With r2SCAN+U, we obtain for NiYF5 in C2/c, monoclinic a hydrostatic pressure coefficient of the energy gap of 13.4 meV/GPa, a theoretical derivative of the band gap with respect to ln V of -1.33 eV, a theoretical aV (lowest direct gap) of -1.40 eV, a d ln M/d ln V of 0.01 and an incompressibility K of 99.3 GPa.